DFT results

At the AM05 level, HfNb3Co8Ru4 in Pm-3m, No. 221 (remark: another spin order may be lower) shows a total magnetic moment of 11.18 μB/formula unit.
According to r²SCAN, ScFeH4 in Cmcm has a total magnetic moment of 1.00 μB/formula unit.